First-principles data

SevenNet-l3i5 (machine-learned potential) gives CrRh (Pmma) a volume of the unit cell of 52.49 Å³ and a number of atoms in the cell of 4.

PET-MAD-S 1.6 (machine-learned potential) predicts that NaLi₅H₄At₂ (C222, no. 21) has a unit cell volume of 386.5 Å³ and a number of formula units Z of 2.

PBEsol gives Ge₃Si₂C (P3m1, no. 156) a unit-cell volume (6 atoms) of 109.2 Å³ and a volume per atom of 18.20 Å³.

optB88-vdW gives W₃Mo₂Ru (P4/mmm, no. 123) a cell volume (6 atoms) of 94.35 Å³.

HSE06 gives Cs3RbPb2Si2 (P1) a conventional cell volume of 2868 Å³ and a number of atoms in the cell of 64.

r2SCAN predicts that YAgO2 (R-3m) has a cell volume (hexagonal axes, Z = 3) of 198.0 Å³.

r2SCAN+rVV10 gives BaY₃Te₄ (P6₃mc, no. 186) a cell volume V (Z = 2) of 510.9 Å³.

SevenNet-l3i5 (machine-learned potential) predicts that Ta3NbO10 (Cm) has a volume of the unit cell (28 atoms) of 398.3 Å³ and a volume per atom of 14.22 Å³.

r2SCAN gives KNb₂O₅ (Cmmm, no. 65) a volume of the unit cell (Z = 2) of 199.8 Å³.

r2SCAN+rVV10 predicts that SrNiSn₂Ge (I4mm, no. 107) has a volume of the unit cell (10 atoms) of 222.8 Å³.

SevenNet-0 (machine-learned potential) gives BaPdS₂ (Imma, no. 74) a conventional cell volume of 371.1 Å³ and a number of formula units Z of 4.

r2SCAN gives NiCu6 (R-3m) a conventional cell volume (hexagonal axes) of 237.3 Å³ and a number of formula units Z of 3.

EAM (force field) gives Al₂W₅ (R3̄m, no. 166) a unit cell volume (hexagonal axes, 21 atoms) of 346.2 Å³.

r2SCAN predicts that Pr₂Ni₃As₄ (P4̄m2, no. 115) has a conventional cell volume of 164.0 Å³, a number of formula units Z of 1 and a volume per atom of 18.22 Å³.

r2SCAN predicts that SnTa2F12 (P213) has a volume of the unit cell of 934.8 Å³ and a number of atoms in the cell of 60.

r2SCAN predicts that Sr₂GeO₃ (Pbca, no. 61) has a volume of the conventional unit cell of 814.1 Å³ and a number of atoms in the cell of 48.

HSEsol predicts that Cu₄Si (I4/m, no. 87) has a conventional cell volume of 115.4 Å³, a number of atoms in the cell of 10 and a volume per atom of 11.54 Å³.

LDA gives SiO₂ (I4₁/amd, no. 141) a unit cell volume (12 atoms) of 102.5 Å³.

r2SCAN predicts that ZrO (C2/m, no. 12) has a unit-cell volume (Z = 10) of 273.2 Å³.

PET-OMAD-S (machine-learned potential) gives GeSi₅ (Imm2, no. 44) a volume of the unit cell (Z = 2) of 244.9 Å³ and a volume per atom of 20.41 Å³.

HSE06 gives Li₂MgZrO₄ (I4̄m2, no. 119) a unit cell volume (16 atoms) of 158.2 Å³.

PBE gives CuCo₂Ni (Pmm2, no. 25) a unit cell volume of 44.84 Å³, a number of atoms in the cell of 4 and a volume per atom of 11.21 Å³.

LDA gives Zr₃TiN (Pm3̄m, no. 221) a volume of the unit cell of 85.54 Å³, a number of formula units Z of 1 and a volume per atom of 17.11 Å³.

r2SCAN predicts that Ni₆IrIn (Fm3̄m, no. 225) has a unit cell volume (Z = 4) of 385.3 Å³ and a volume per atom of 12.04 Å³.

OFR2 predicts that SbP₃ (R3, no. 146) has a conventional cell volume (hexagonal axes) of 267.0 Å³, a number of atoms in the cell of 12 and a volume per atom of 22.25 Å³.

LDA gives MgSrF2 (R-3m) a unit-cell volume (hexagonal axes, Z = 3) of 213.3 Å³ and a volume per atom of 17.77 Å³.

LDA gives CoNi₂AgAl₄ (P4/mmm, no. 123) a conventional cell volume (Z = 1) of 98.44 Å³.

r2SCAN gives Nb₂AlMo (P4/mmm, no. 123) a volume of the conventional unit cell of 67.34 Å³, a number of atoms in the cell of 4 and a volume per atom of 16.83 Å³.

r2SCAN predicts that Y₃Cu₃Ga₈ (C2/m, no. 12) has a unit cell volume (28 atoms) of 490.3 Å³.

LDA gives InP a unit cell volume (Z = 4) of 196.7 Å³ and a volume per atom of 24.59 Å³.

r2SCAN gives Na₂LiAs (P6₃/mmc, no. 194) a volume of the conventional unit cell of 171.8 Å³ and a number of formula units Z of 2.

r2SCAN gives ZnInGaO₄ (Imma, no. 74) a unit-cell volume (Z = 4) of 322.3 Å³.